Calculated properties

rhombohedral gallium fluoride, O-for-F substitution; r2SCAN with HSE06 band edges; emission FWHM at room temperature for hole capture in charge state -1 0.81 eV